Computed values

Within r2SCAN, from the optical spectrum, Ni4Al3Si5 [P-43m] is found to have an intraband plasma energy ħω_p of 6.48 eV.

Within PBEsol, from the optical spectrum, tetragonal Sc4ZrN4 [I4/m] (wavelength: 555, thickness: 200) is found to have an intraband plasma energy ħω_p of 3.44 eV.

Within r2SCAN, from the optical spectrum, orthorhombic Ca3Ni2Sn7 [Cmmm] is found to have an intraband plasma energy ħω_p of 4.46 eV.

rhombohedral CuZnSe2 [R3m] was studied in r2SCAN, from the optical spectrum, where its intraband plasma energy ħω_p equals 3.06 eV.

Within r2SCAN, from the optical spectrum, rhombohedral Na2ZnIn3 [R-3m] is found to have an intraband plasma energy ħω_p of 5.77 eV.